compound, symmetry, functional, remark, result
BiCdS2Br, "C2/m, no. 12", DFT (PBE), -, unit cell volume 520.6 Å³; number of formula units Z 4
Pb6SnSe7, I4/mmm, DFT (PBE), -, unit-cell volume 833.2 Å³; number of formula units Z 2
Al4AgNi2Ru, "P4/mmm, no. 123", DFT (r2SCAN), -, volume of the conventional unit cell (8 atoms) 105.3 Å³
BiHgP, "R3m, no. 160", DFT (r2SCAN), doubtful: it relaxed to a cell whose proportions differ from the given one's by over 8%, unit cell volume (hexagonal axes) 273.2 Å³; number of atoms in the cell 9